DFT results

We ran r2SCAN+rVV10 on ScAs3S6 (P-1) and found that its conventional cell volume (80 atoms) is 2058 Å³ and its volume per atom is 25.72 Å³.
When Tl2Te3O7 (P-1) is calculated with r2SCANh, the conventional cell volume (24 atoms) is 442.1 Å³.